Computed values

Task: estimate the r2SCAN+U result for orthorhombic perovskite FeTiO$_{3}$.
Answer: nearest neighbours (Ti–O) 1.95 Å and nearest neighbours (Fe–O) 2.06 Å

Task: estimate the r²SCAN result for Cu$_{3}$Ge [P6$_{3}$/mmc, #194].
Answer: nearest neighbours (Cu–Cu) 2.57 Å and nearest neighbours (Cu–Ge) 2.59 Å

Q: What does r²SCAN give for Ta$_{2}$Rh$_{3}$Zn [P$\bar{3}$m1, #164]?
A: The nearest neighbours (Rh–Zn) is 2.55 Å and the nearest neighbours (Ta–Rh) is 2.59 Å.

Task: estimate the r²SCAN result for La2AgSn [P4/mmm].
Answer: nearest neighbours (La–Ag) 3.38 Å and nearest neighbours (La–Sn) 3.38 Å

Q: What does r²SCAN give for SrCuZn$_{6}$ [P4/mmm, #123]?
A: The nearest neighbours (Cu–Zn) is 2.49 Å, the nearest neighbours (Zn–Zn) is 2.56 Å and the nearest neighbours (Sr–Zn) is 3.25 Å.

Q: What does r2SCAN+rVV10 give for C$_{14}$H$_{15}$AlBCl$_{4}$NO$_{2}$ [P$\bar{1}$, #2]?
A: The nearest neighbours (N–H) is 1.03 Å, the nearest neighbours (H–C) is 1.08 Å, the nearest neighbours (C–O) is 1.37 Å, the nearest neighbours (C–C) is 1.38 Å, the nearest neighbours (B–O) is 1.39 Å and the nearest neighbours (Al–Cl) is 2.14 Å.

Q: What does r2SCAN+U+rVV10 give for RbCoAsCl$_{6}$ [C2, #5]?
A: The nearest neighbours (Co–Cl) is 2.45 Å, the nearest neighbours (As–Cl) is 2.50 Å and the nearest neighbours (Rb–Cl) is 3.23 Å.

Q: What does r²SCAN give for Ti$_{3}$Co$_{2}$ [P4/mmm, #123]?
A: The nearest neighbours (Ti–Co) is 2.58 Å and the nearest neighbours (Ti–Ti) is 2.84 Å.

Task: estimate the r²SCAN result for Ni2TeSe [Cm].
Answer: nearest neighbours (Ni–Se) 2.26 Å and nearest neighbours (Ni–Te) 2.44 Å

Task: estimate the r²SCAN result for RhPd$_{6}$Ag [C2/m, #12].
Answer: nearest neighbours (Pd–Pd) 2.73 Å, nearest neighbours (Rh–Pd) 2.73 Å and nearest neighbours (Pd–Ag) 2.78 Å

Q: What does r²SCAN give for YMg11In [C2/m]?
A: The nearest neighbours (Mg–In) is 2.92 Å, the nearest neighbours (Mg–Mg) is 2.92 Å and the nearest neighbours (Y–Mg) is 3.59 Å.

Task: estimate the r2SCAN+rVV10 result for Ba$_{4}$MgRh$_{2}$Cu [P$\bar{6}$m2, #187].
Answer: nearest neighbours (Mg–Rh) 2.57 Å, nearest neighbours (Rh–Cu) 2.57 Å, nearest neighbours (Ba–Rh) 3.25 Å and nearest neighbours (Ba–Mg) 3.41 Å

Task: estimate the r2SCAN+rVV10 result for C$_{5}$H$_{12}$BaCl$_{2}$O$_{11}$P$_{2}$ [C2/m, #12].
Answer: nearest neighbours (H–O) 0.97 Å, nearest neighbours (H–C) 1.09 Å, nearest neighbours (C–O) 1.20 Å, nearest neighbours (P–O) 1.49 Å, nearest neighbours (C–Cl) 1.79 Å and nearest neighbours (Ba–O) 2.69 Å

Task: estimate the r2SCAN+rVV10 result for Rb$_{2}$SrPbCl$_{6}$ [P2$_{1}$/c, #14].
Answer: nearest neighbours (Sr–Cl) 2.85 Å, nearest neighbours (Pb–Cl) 2.86 Å and nearest neighbours (Rb–Cl) 3.24 Å

Task: estimate the r²SCAN result for Sr3Co2Sn7 [Cmmm].
Answer: nearest neighbours (Co–Sn) 2.51 Å and nearest neighbours (Sr–Sn) 3.32 Å

Task: estimate the r²SCAN result for Mo3CoB3 [Cmcm].
Answer: nearest neighbours (B–B) 1.88 Å, nearest neighbours (Co–B) 2.05 Å and nearest neighbours (Mo–B) 2.30 Å

Task: estimate the r2SCAN+rVV10 result for K3NpSn2S6 [C2/m].
Answer: nearest neighbours (Np–S) 2.70 Å, nearest neighbours (Sn–S) 2.82 Å and nearest neighbours (K–S) 3.15 Å

Task: estimate the r2SCAN+U result for CuNi2IrO6 [P1].
Answer: nearest neighbours (Ir–O) 1.89 Å, nearest neighbours (Cu–O) 1.93 Å and nearest neighbours (Ni–O) 1.96 Å

Q: What does r2SCAN+rVV10 give for WMo$_{3}$Se$_{4}$S$_{4}$ [P$\bar{6}$m2, #187]?
A: The nearest neighbours (Mo–S) is 2.42 Å, the nearest neighbours (Mo–Se) is 2.51 Å and the nearest neighbours (W–Se) is 2.52 Å.

Q: What does r2SCAN+rVV10 give for La$_{6}$As$_{2}$Te$_{3}$S [C2/m, #12]?
A: The nearest neighbours (La–S) is 2.96 Å, the nearest neighbours (La–As) is 3.02 Å and the nearest neighbours (La–Te) is 3.25 Å.

Q: What does r²SCAN give for CeMn2Ge2 [I4/mmm]?
A: The nearest neighbours (Mn–Ge) is 2.54 Å and the nearest neighbours (Ce–Ge) is 3.20 Å.

Q: What does r2SCAN+rVV10 give for C$_{8}$H$_{9}$BrN$_{2}$O$_{4}$ [P$\bar{1}$, #2]?
A: The nearest neighbours (H–N) is 1.02 Å, the nearest neighbours (C–H) is 1.08 Å, the nearest neighbours (C–O) is 1.22 Å, the nearest neighbours (O–N) is 1.22 Å, the nearest neighbours (C–N) is 1.35 Å and the nearest neighbours (C–C) is 1.37 Å.

Task: estimate the r²SCAN result for Ba3CaRuO6 [R-3c].
Answer: nearest neighbours (Ru–O) 2.04 Å, nearest neighbours (Ca–O) 2.36 Å and nearest neighbours (Ba–O) 2.69 Å

Task: estimate the r2SCAN+rVV10 result for C$_{10}$H$_{9}$CuN$_{2}$O$_{8}$ [P$\bar{1}$, #2].
Answer: nearest neighbours (Cu–O) 1.85 Å

Q: What does r²SCAN give for Sr2NdCu2NbO8 [I4/mcm]?
A: The nearest neighbours (Cu–O) is 1.94 Å, the nearest neighbours (Nb–O) is 1.95 Å, the nearest neighbours (Nd–O) is 2.47 Å and the nearest neighbours (Sr–O) is 2.73 Å.

Q: What does r2SCAN+rVV10 give for C$_{9}$H$_{9}$N$_{5}$O$_{3}$ [Cc, #9]?
A: The nearest neighbours (H–O) is 1.00 Å, the nearest neighbours (H–N) is 1.03 Å, the nearest neighbours (C–H) is 1.07 Å, the nearest neighbours (O–N) is 1.23 Å, the nearest neighbours (C–N) is 1.31 Å and the nearest neighbours (C–C) is 1.38 Å.

Task: estimate the r²SCAN result for AmH6Ir [R-3m, No. 166].
Answer: nearest neighbours (Ir–H) 1.65 Å and nearest neighbours (Am–H) 2.51 Å

Task: estimate the r²SCAN result for CrFeGaC [P$\bar{3}$m1, #164].
Answer: nearest neighbours (Fe–C) 1.95 Å, nearest neighbours (Cr–C) 1.99 Å and nearest neighbours (Fe–Ga) 2.61 Å

Task: estimate the r²SCAN result for K3BS3O12 [Ibca].
Answer: nearest neighbours (B–O) 1.44 Å, nearest neighbours (S–O) 1.44 Å and nearest neighbours (K–O) 2.71 Å

Task: estimate the r2SCAN+U result for SrTi$_{11}$O$_{20}$ [P$\bar{1}$, #2].
Answer: nearest neighbours (Ti–O) 1.84 Å and nearest neighbours (Sr–O) 2.49 Å

Q: What does r2SCAN+rVV10 give for Na3LaSc2Se6 [C2/m]?
A: The nearest neighbours (Sc–Se) is 2.74 Å, the nearest neighbours (Na–Se) is 2.87 Å and the nearest neighbours (La–Se) is 2.96 Å.

Q: What does r²SCAN give for BaSn(IO$_{3}$)$_{6}$ [R3, #146]?
A: The nearest neighbours (I–O) is 1.79 Å, the nearest neighbours (Sn–O) is 2.03 Å and the nearest neighbours (Ba–O) is 2.80 Å.